Computed values

[r²SCAN] W2MoS4Te2, neutral Mo-on-Te antisite (next to 1 Mo and 2 W) in a sheet, 27-atom cell: thickness d from the bottommost to the topmost atom = 3.598 angstrom, average outward breathing displacement of the defect's nearest neighbours = -0.014 angstrom, largest atomic shift in the host crystal = 0.164 angstrom